Computed values

Crystal	Symmetry	System	Functional	Result
GaCrO3	C2/c, no. 15	-	r2SCAN+U	root-mean-square displacement of gallium atoms along a at 298 K 0.062 Å; Ga rms displacement from equilibrium along b, ⟨u_b²⟩^(1/2), at 298 K 0.064 Å; u_rms,∥c(Ga, 298 K) 0.061 Å; root-mean-square displacement of chromium atoms along a at 298 K 0.059 Å; Cr rms displacement from equilibrium along b, ⟨u_b²⟩^(1/2), at 298 K 0.055 Å; u_rms,∥c(Cr, 298 K) 0.053 Å
LaSc2Se4	Cmcm	-	r²SCAN	intraband plasma frequency 2.08 eV; rms band velocity at the Fermi level 3.23 ×10⁵ m/s; resistivity–mean free path product (ρλ) 40.9 ×10⁻¹⁶ Ω m²; min. plasma freq. 1.40 eV; largest principal plasma frequency 2.98 eV; ρλ product along the best axis 22.5 ×10⁻¹⁶ Ω m²
Y2Rh3Cu	R-3m, no. 166	-	GGA-PBEsol	elastic stiffness c33 245.6 GPa; elastic stiffness c44 42.00 GPa; intraband plasma frequency ω_p (isotropic average) 4.112 eV; basal-plane Drude plasma energy ħω_p 4.143 eV; ħω_p,c 4.052 eV; direction-averaged ρλ 11.53 10⁻¹⁶ Ω m²
Ge3Cl8	F-43c, no. 219	under 4 GPa pressure	rVV10	calculated lowest direct band-gap energy E_dir 3.112 eV
Li5Al3B2Te10	I-4, no. 82	-	an optimally tuned hybrid (PBE-based)	optimally tuned α_SR 40.3 %; WF spread Ω for the orbital used to tune the hybrid 2.83 Å²
NiIn5	I4/mcm, no. 140	+0.75% equibiaxial strain in (001)	LDA	density of states within about 0.4 eV of the Fermi energy 0.359 states/eV per atom
Mn2Ni4Zn2C	I4/mmm	-	r²SCAN	shear elastic modulus 84.9 GPa; Young's modulus E 217 GPa; Poisson ratio (ν) 0.28; D_calc 7.94 g/cm³; bulk modulus (K) 164 GPa; universal anisotropic index 0.19
NbNi6Zn	P4/mmm, no. 123	-	r²SCAN	elastic constant C11 296 GPa; elastic constant C12 164 GPa; elastic constant C13 178 GPa; elastic constant C33 276 GPa; elastic constant C44 137 GPa; elastic constant C66 122 GPa